1. silver lead fluoride Ag6PbF12 in R-3, rhombohedral: r2SCAN energy above hull 20 meV/atom, cohesive energy 3.09 eV/atom, states at Fermi level 0.42 per eV per atom, unenhanced Sommerfeld coefficient 19.0 mJ/(mol K²), density 6.16 g/cm³, formation energy with spin-orbit coupling -1.461 eV/atom
2. Fe2CrGe in I4/mmm: r2SCAN energy above hull 111 meV/atom, cohesive energy 4.12 eV/atom, states at Fermi level 0.75 per eV per atom, unenhanced Sommerfeld coefficient 7.04 mJ/(mol K²), density 7.65 g/cm³